Computed values

At the MACE-MPA-0 (machine-learned potential) level, tetragonal CuSc2InN (P4/mmm) shows a softest optical mode frequency at q = 0 (negative if unstable) of 19.07 1/cm.
At the r2SCAN+D3(BJ) level, rhombohedral WSSe (R3m) shows a softest optical mode frequency at q = 0 (negative if unstable) of 205.6 1/cm.
According to DFT (PBEsol), rhombohedral MgY2GeO6 (R-3) has a softest optical mode frequency at q = 0 (negative if unstable) of 82.77 1/cm.
According to DFT (PBEsol), tetragonal TiVNb6 (P4/mmm) has a softest optical mode frequency at q = 0 (negative if unstable) of 103.8 1/cm.
According to hybrid DFT (HSE06), orthorhombic CsHO (Cmc21) (-1.5% biaxial strain in the (001) plane) has a softest optical mode frequency at q = 0 (negative if unstable) of 47.42 1/cm.
At the DFT (r2SCAN) level, Ga2InAsSb2 (Imm2) shows a softest optical mode frequency at q = 0 (negative if unstable) of 47.37 1/cm.
At the MACE-MPA-0+D3(BJ) (machine-learned potential) level, monoclinic SnPtSSe3 (Pm) shows a softest optical mode frequency at q = 0 (negative if unstable) of 78.40 1/cm.
At the DFT (PBEsol) level, tetragonal Hf5Co (P4/mmm) shows a softest optical mode frequency at q = 0 (negative if unstable) of 48.16 1/cm.